When MnAu2Ga [Fm-3m] is calculated with DFT-HSE06, the volume is 16.8 Å³ per atom.
When TaW2 [Cmcm] is calculated with DFT-r2SCAN, the volume is 16.5 Å³ per atom.